Calculated properties

According to DFT (r2SCAN), the cesium strontium iridium oxide Cs2SrIrO6 (space group Fm-3m) has a density of states at the Fermi level with spin-orbit coupling of 0.53 per eV per atom.
At the DFT (r2SCAN) level, MgPbCdZnTe4 (space group P2/m) (on the lattice of MgPbCdSnTe4) shows a lowest optical phonon frequency at Γ (imaginary shown as negative) of -94.11 cm-1.
At the r²SCAN+rVV10 with HSE06 band edges level, tetragonal CuMnAs (001) on an orthorhombic Sb2S3 (100) substrate (remark: this method failed a lab check: a barrier's change between two metals on one substrate) shows a Schottky barrier to the conduction band of 0.956 eV and a Schottky barrier to the valence band of 0.828 eV.
At the DFT (r2SCAN) level, Nd2Zn5Pb intermetallic (space group Cmcm) shows an EFG tensor eigenvalue Vzz for Pb of -15.2 ×10²¹ V/m² and a (Vxx − Vyy)/Vzz at the Pb site of 0.42.
According to DFT (PBEsol), Mo substituting for Nb in Nb2CuC (space group P63/mmc) (1 in 16) has a DOS within ~0.4 eV of EF of 0.650 states/eV per atom.
According to DFT (r2SCAN), the barium lanthanum rhodium oxide Ba2LaRhO6 (space group C2/m) has a saturation magnetic polarisation Js of 0.15 T and an electron spin polarisation at εF of -100 %.
At the DFT (PBEsol) level, LiNbO3-type ZnTiO3 (space group R3c) (+3% biaxial strain in the (0001) plane) shows a static k value of 51.1. Experiment gives unstrained ZnTiO3 (ilmenite, R-3) a static permittivity of 21 (ceramic, microwave, about 10 GHz).
According to DFT (r2SCAN), LuCuSn intermetallic (space group P63mc) has a plasma frequency of 2.33 eV, a root mean square (RMS) electron velocity on the Fermi surface of 5.99 ×10⁵ m/s, a bulk resistivity × electron mean free path of 57.6 ×10⁻¹⁶ Ω m², a minimum plasma frequency of 1.56 eV, a maximum plasma frequency of 2.64 eV and a best-axis ρλ of 46.4 ×10⁻¹⁶ Ω m².
At the r²SCAN and r²SCAN+rVV10 level, Sr3SbAs (space group Pmmn) (remark: has imaginary modes) shows a clamped-ion dielectric permittivity ε(∞) of 7.79, an optical refractive index of 2.79, an optical birefringence of 0.064, a reflectance in the transparent region below the gap of 0.223, an electronic polarizability αe of 29.1 Å³ per formula unit and an ωLO,max of 189 cm-1.
At the DFT (r2SCAN) level, CeTa4O12 (space group I4/mmm) shows an in-plane (ab) electron effective mass of 13 mₑ and a me* along c of 15 mₑ.
At the r²SCAN+rVV10 level, the indium gallium telluride InGa2Te4 (space group P-42m) shows an interband imaginary permittivity ε″ at 0.5 eV of 3.2, an interband imaginary permittivity ε″ at 0.75 eV of 7.5, an interband imaginary permittivity ε″ at 1 eV of 1.3, an interband imaginary permittivity ε″ at 1.25 eV of 4.2, an interband imaginary permittivity ε″ at 1.5 eV of 2.1 and an interband imaginary permittivity ε″ at 2 eV of 2.4.
At the DFT (r2SCAN) level, ordered VFeCoGa0.5Al0.5 (space group P-4m2) shows a bulk modulus B of 182 GPa.